{"compound": "Na2LiNbS4", "space_group": "P-42m", "method": "DFT (PBEsol)", "conduction-band effective mass [m_e]": 1.83}
{"compound": "Cs6OTe2", "space_group": "Fm-3m", "method": "HSE06 hybrid DFT", "conduction-band effective mass [m_e]": 0.33}
{"compound": "C38H32O4Si4", "space_group": "P-1", "method": "r²SCAN+rVV10", "conduction-band effective mass [m_e]": 2.00}
{"compound": "C24H26N4S2", "space_group": "P-1", "method": "r²SCAN+rVV10", "conduction-band effective mass [m_e]": 4.50}
{"compound": "MoW3S8", "space_group": "Imm2", "system": "under an applied pressure of 8 GPa", "method": "r²SCAN+D3(BJ)", "remark": "doubtful", "conduction-band effective mass [m_e]": 0.47}
{"compound": "Pm2PrTl3Te6", "space_group": "C2/m", "method": "r²SCAN+rVV10", "conduction-band effective mass [m_e]": 0.57}
{"compound": "Ga3Ba3N5", "space_group": "C2/c", "method": "r2SCAN meta-GGA", "conduction-band effective mass [m_e]": 0.35}
{"compound": "Sn2Cd2MgTe5", "space_group": "I-4m2", "method": "r2SCAN meta-GGA", "conduction-band effective mass [m_e]": 1.45}
{"compound": "SnCd3Si2O8", "space_group": "C2/m", "method": "r2SCAN meta-GGA", "remark": "doubtful", "conduction-band effective mass [m_e]": 1.06}
{"compound": "C4O6", "space_group": "P2_1/c", "method": "HSE06+D3(BJ)", "conduction-band effective mass [m_e]": 0.73}
{"compound": "ScHg2RbTe4", "space_group": "I222", "method": "r2SCAN meta-GGA", "conduction-band effective mass [m_e]": 0.59}
{"compound": "Rb2PrCl5", "space_group": "Pnma", "method": "r²SCAN+rVV10", "conduction-band effective mass [m_e]": 3.90}
{"compound": "NaYCoWO6", "space_group": "P21", "method": "r²SCAN+U", "conduction-band effective mass [m_e]": 9.50}
{"compound": "ZnMgLi2Cs2S4", "space_group": "C222", "method": "TASK", "conduction-band effective mass [m_e]": 0.45}
{"compound": "Th(AsO4)Cl", "space_group": "C2/m", "method": "r2SCAN meta-GGA", "conduction-band effective mass [m_e]": 2.50}
{"compound": "SnY2Se4", "space_group": "Fd-3m", "method": "r²SCAN+rVV10", "conduction-band effective mass [m_e]": 0.65}
{"compound": "CaK3Cs3Br8", "space_group": "R-3m", "method": "r²SCAN+rVV10", "conduction-band effective mass [m_e]": 0.44}
{"compound": "AgCNH2S2", "space_group": "I-42d", "method": "r2SCAN meta-GGA", "conduction-band effective mass [m_e]": 0.79}
{"compound": "CdCs2Se2", "space_group": "Ibam", "method": "r2SCAN meta-GGA", "conduction-band effective mass [m_e]": 0.28}
{"compound": "NpRb2Cl6", "space_group": "Fm-3m", "method": "r²SCAN+rVV10", "conduction-band effective mass [m_e]": 6.30}
{"compound": "C6H14P4O4Te2", "space_group": "P-1", "system": "ε_biax = +2.4% in the (001) plane", "method": "DFT-LDA", "conduction-band effective mass [m_e]": 0.98}
{"compound": "CrIn2Tl2Cl6", "space_group": "C2/m", "method": "r²SCAN+U+rVV10", "conduction-band effective mass [m_e]": 6.80}
{"compound": "ScHSSe", "space_group": "Cmc2_1", "method": "r²SCAN+rVV10", "conduction-band effective mass [m_e]": 1.03}
{"compound": "C9H4N2O4Pb", "space_group": "P2_1/c", "method": "r²SCAN+rVV10", "conduction-band effective mass [m_e]": 11.00}